First-principles data

r2SCAN+U+rVV10 shifted to the HSE06 gap gives MnBr2·2H2O in C2/m an onset of direct absorption at 1 per μm of 5.22 eV, a calculated onset above band gap of 0.38 eV, an onset of direct absorption at 10 per μm of 6.02 eV, a direct absorption at 589 nm of 0.00 per μm and an efficiency of an ideal solar cell 0.5 μm thick by direct absorption of 0.0 %. r2SCAN meta-GGA predicts that triclinic SrSc2(SeO3)4 in P-1 has an elastic constant (C24) of 11.4 GPa, an elastic constant (C25) of -4.6 GPa, an elastic constant (C26) of -2.5 GPa, an elastic constant (C34) of 14.9 GPa, an elastic constant (C35) of 11.7 GPa and an elastic constant (C36) of 9.5 GPa.